Computed values

Pd3Cu2Au3 [Pmmm, #47] by r2SCAN => volume per atom 15.1 Å³/atom
Ba4ZrO6 [R-3c], temperature: 900, bands: hse06, doping: 19 by Boltzmann transport at a constant relaxation time (r²SCAN's bands fitted to HSE06's, with spin-orbit coupling) => Seebeck coefficient at 900 K and a hole concentration of 10¹⁹ cm⁻³ in the constant relaxation time approximation 557 μV K⁻¹, hole conductivity effective mass at 900 K and a carrier concentration of 10¹⁹ cm⁻³ 5.29 m0, p-type complexity factor Nv*K* at 900 K and p = 10¹⁹ cm⁻³ 0.3, maximum p-type power factor at 900 K (τ = 10 fs) 13.4 μW/(cm K²), best-axis power factor S²σ at optimal hole doping at 900 K for a relaxation time of 10 fs 24.3 μW/(cm K²), peak σS² along the most favourable axis relative to σS² along the least favourable axis at equal p-type doping (900 K) 3.1